First-principles data

Formula & Symmetry & Functional & Result \\
\hline
LaY$_2$Sb$_3$ & P$\bar{3}$m1 & r2SCAN+rVV10 & convex hull distance ΔE$_{hull}$ 7 meV atom⁻¹; E$_{coh}$ per atom 4.99 eV atom⁻¹; DOS at the Fermi level 0.11 per eV per atom; band-structure Sommerfeld coefficient γ$_{band}$ 1.50 mJ/(mol K²); density 6.04 g/cm3; spin-orbit-corrected formation energy per atom -1.439 eV atom⁻¹ \\
NbNi9Al2 & P4/mmm & DFT-r2SCAN & convex hull distance ΔE$_{hull}$ 0.0 meV atom⁻¹; E$_{coh}$ per atom 5.02 eV atom⁻¹; DOS at the Fermi level 0.46 per eV per atom; band-structure Sommerfeld coefficient γ$_{band}$ 13.1 mJ/(mol K²); density 8.27 g/cm3 \\